r²SCAN predicts that TiRu5 (P-62m) has a unit cell volume (6 atoms) of 83.02 Å³.
PET-MAD-S 1.6 (machine-learned potential) predicts that AuSn2 (I4/mmm) has a unit cell volume (Z = 2) of 140.9 Å³.
r²SCAN predicts that BaCu3Se3 (Pm-3n) has a unit cell volume (14 atoms) of 310.8 Å³.
GGA-PBEsol predicts that BaNi2Al9 (P6/mmm) has a unit cell volume (Z = 1) of 212.0 Å³ and a volume per atom of 17.67 Å³.
r²SCAN predicts that PbSn3Te4 (Cmmm) has a unit cell volume (Z = 2) of 528.2 Å³.
r²SCAN gives CaPd2P2 (I4/mmm) a unit cell volume (10 atoms) of 166.6 Å³.
GGA-PBE gives SnMgO2 (Pm) a unit cell volume of 205.7 Å³ and a number of formula units Z of 3.
r²SCAN gives Y2O2(O2) (P-3m1) a unit cell volume (6 atoms) of 81.60 Å³.
r2SCAN+rVV10 predicts that ZrS2 (P63mc) has a unit cell volume of 138.6 Å³ and a number of atoms in the cell of 6.
PET-OMat-S (machine-learned potential) gives SrMgPd2Ga (I-4m2) a unit cell volume (10 atoms) of 215.1 Å³ and a volume per atom of 21.51 Å³.
PET-OMat-S (machine-learned potential) predicts that Zr3Ta5N6 (C2/m) has a unit cell volume (28 atoms) of 354.9 Å³ and a volume per atom of 12.68 Å³.
DFT-LDA predicts that HgO (Pm-3n) has a unit cell volume (12 atoms) of 249.8 Å³.
PET-OMat-S (machine-learned potential) predicts that Y4HfN5 (I4/m) has a unit cell volume of 279.0 Å³, a number of atoms in the cell of 20 and a volume per atom of 13.95 Å³.
r²SCAN predicts that RuNi7Ge4 (P-3m1) has a unit cell volume (Z = 1) of 141.4 Å³ and a volume per atom of 11.78 Å³.
DFT-LDA gives GaAlAsSb (P3m1) a unit cell volume of 99.97 Å³ and a number of formula units Z of 1.
r2SCAN+D3(BJ) gives V2Al (I4/mmm) a unit cell volume (Z = 2) of 82.53 Å³ and a volume per atom of 13.75 Å³.
GGA-PBEsol predicts that Ta2O5 (Cmmm) has a unit cell volume of 193.2 Å³, a number of atoms in the cell of 14 and a volume per atom of 13.80 Å³.
HSE06+D3 predicts that Sb2SeTe2 (P-1) has a unit cell volume (Z = 3) of 458.3 Å³ and a volume per atom of 30.55 Å³.
PET-OMAD-S (machine-learned potential) predicts that ZnInPS (R3m) has a unit cell volume (hexagonal axes, 12 atoms) of 271.0 Å³ and a volume per atom of 22.59 Å³.
HSE06+D3 gives Te2SO7 (Pmn21) a unit cell volume (Z = 2) of 282.8 Å³.
SevenNet-l3i5 (machine-learned potential) predicts that Sr2RuBiO6 (P4/mmm) has a unit cell volume (Z = 1) of 146.8 Å³.
HSE gives Cu2In2Te3S (C2) a unit cell volume of 449.1 Å³ and a number of formula units Z of 2.
r²SCAN gives Zr2Mo2CN3 (Cmmm) a unit cell volume of 181.3 Å³, a number of formula units Z of 2 and a volume per atom of 11.33 Å³.
r2SCAN+rVV10 predicts that Mg3N2 (P-3m1) has a unit cell volume of 56.85 Å³ and a number of atoms in the cell of 5.